DFT results

r2SCAN predicts that CoFePtTa in #47 has an absolute value of the nuclear quadrupole coupling constant of tantalum of 267 MHz, a Ta NQR frequency ν_NQR (highest line) of 53.4 MHz, a main component Vzz of the EFG tensor at Fe of 3.62 ×10²¹ V/m² and an asymmetry parameter of the electric field gradient at Fe of 0.28.
r2SCAN predicts that ordered Hf₀.₅Zr₂.₅In in #55 has an absolute value of the nuclear quadrupole coupling constant of indium of 10.0 MHz and an In NQR frequency ν_NQR (highest line) of 1.67 MHz.
r2SCAN+rVV10 predicts that KGaAl2Br8 in R-3 has an absolute value of the nuclear quadrupole coupling constant of gallium of 0.530 MHz, a Ga NQR frequency ν_NQR (highest line) of 0.265 MHz, a main component Vzz of the EFG tensor at Al of -0.27 ×10²¹ V/m², an asymmetry parameter of the electric field gradient at Al of 0.00, an absolute value of the nuclear quadrupole coupling constant of aluminum of 0.948 MHz and an Al NQR frequency ν_NQR (highest line) of 0.284 MHz.
r2SCAN+rVV10 predicts that Hf₂Na₂Te₆U in #12 has an absolute value of the nuclear quadrupole coupling constant of hafnium of 542 MHz and a Hf NQR frequency ν_NQR (highest line) of 116 MHz.
r2SCAN gives K₂O₄Rb₂Ru in #12 an absolute value of the nuclear quadrupole coupling constant of potassium of 5.08 MHz, a K NQR frequency ν_NQR (highest line) of 2.55 MHz, a main component Vzz of the EFG tensor at Ru of 1.66 ×10²¹ V/m², an asymmetry parameter of the electric field gradient at Ru of 0.37, an absolute value of the nuclear quadrupole coupling constant of ruthenium of 18.5 MHz and a Ru NQR frequency ν_NQR (highest line) of 5.41 MHz.
r2SCAN+U gives F₆MnNaRb₂ in #139 an absolute value of the nuclear quadrupole coupling constant of sodium of 1.97 MHz, a Na NQR frequency ν_NQR (highest line) of 0.983 MHz, a main component Vzz of the EFG tensor at Mn of -8.94 ×10²¹ V/m², an asymmetry parameter of the electric field gradient at Mn of 0.00, an absolute value of the nuclear quadrupole coupling constant of manganese of 71.3 MHz and a Mn NQR frequency ν_NQR (highest line) of 21.4 MHz.
r2SCAN predicts that MnAu3Zn in P21/m has an absolute value of the nuclear quadrupole coupling constant of zinc of 2.21 MHz and a Zn NQR frequency ν_NQR (highest line) of 0.663 MHz.
r2SCAN+rVV10 gives C₁₂H₁₆Br₂CuN₄O₂ in #2 an absolute value of the nuclear quadrupole coupling constant of oxygen of 10.1 MHz, an O NQR frequency ν_NQR (highest line) of 2.86 MHz, a main component Vzz of the EFG tensor at Br of 26.6 ×10²¹ V/m², an asymmetry parameter of the electric field gradient at Br of 0.39, an absolute value of the nuclear quadrupole coupling constant of bromine of 199 MHz and a Br NQR frequency ν_NQR (highest line) of 102 MHz.
r2SCAN predicts that Al₂Ga₄Sr in #71 has an absolute value of the nuclear quadrupole coupling constant of aluminum of 11.0 MHz and an Al NQR frequency ν_NQR (highest line) of 3.09 MHz.
r2SCAN predicts that Pt2CoGe in Fmmm has an absolute value of the nuclear quadrupole coupling constant of germanium of 24.0 MHz and a Ge NQR frequency ν_NQR (highest line) of 3.86 MHz.
r2SCAN+rVV10 predicts that BaCa2MnSe4 in Cmcm has an absolute value of the nuclear quadrupole coupling constant of calcium of 0.939 MHz, a Ca NQR frequency ν_NQR (highest line) of 0.199 MHz, a main component Vzz of the EFG tensor at Mn of -0.79 ×10²¹ V/m², an asymmetry parameter of the electric field gradient at Mn of 0.54, an absolute value of the nuclear quadrupole coupling constant of manganese of 6.28 MHz and a Mn NQR frequency ν_NQR (highest line) of 1.79 MHz.
r2SCAN gives Ag₃In₄MgSr₂ in #115 an absolute value of the nuclear quadrupole coupling constant of magnesium of 3.06 MHz and a Mg NQR frequency ν_NQR (highest line) of 0.919 MHz.
r2SCAN gives Bi₂FLa₂OS₄ in #115 an absolute value of the nuclear quadrupole coupling constant of bismuth of 243 MHz, a Bi NQR frequency ν_NQR (highest line) of 40.5 MHz, a main component Vzz of the EFG tensor at O of 0.13 ×10²¹ V/m², an asymmetry parameter of the electric field gradient at O of 0.00, an absolute value of the nuclear quadrupole coupling constant of oxygen of 0.081 MHz and an O NQR frequency ν_NQR (highest line) of 0.024 MHz.
r2SCAN predicts that CdMgTlZr in #47 has an absolute value of the nuclear quadrupole coupling constant of zirconium of 5.28 MHz, a Zr NQR frequency ν_NQR (highest line) of 1.48 MHz, a main component Vzz of the EFG tensor at Cd of 10.7 ×10²¹ V/m², an asymmetry parameter of the electric field gradient at Cd of 0.83, a main component Vzz of the EFG tensor at Tl of 36.1 ×10²¹ V/m² and an asymmetry parameter of the electric field gradient at Tl of 0.37.
r2SCAN gives MoNiP2 in P63/mmc an absolute value of the nuclear quadrupole coupling constant of nickel of 7.87 MHz, a Ni NQR frequency ν_NQR (highest line) of 3.94 MHz, a main component Vzz of the EFG tensor at P of 1.21 ×10²¹ V/m² and an asymmetry parameter of the electric field gradient at P of 0.00.
r2SCAN+rVV10 gives I₂NbS₂ in #12 an absolute value of the nuclear quadrupole coupling constant of iodine of 678 MHz and an I NQR frequency ν_NQR (highest line) of 188 MHz.